Computed values

When Ti(TeO3)2 [P21/c] is calculated with r2SCAN, the strongest infrared line is 613 cm-1, the strongest infrared line's intensity is 2080 km/mol, the total infrared intensity is 13142 km/mol and the highest polar longitudinal frequency is 880 cm-1.

We ran r2SCAN on CaLaPt$_2$Ga$_2$ [P-3m1] and found that its elastic constant (C11) is 150 GPa, its elastic constant (C12) is 106 GPa, its elastic constant (C13) is 60.6 GPa, its elastic constant (C33) is 58.5 GPa, its elastic constant (C44) is 24.6 GPa and its elastic constant (C14) is -5.8 GPa.

We ran r2SCAN+rVV10 on Nb$_3$MoTe$_6$OF$_{23}$ [P1] and found that its volume is 17.7 Å³/atom.

When Al$_2$CO [I-42d] is calculated with RPA@r2SCAN, the energy of formation is -1.50 eV/atom.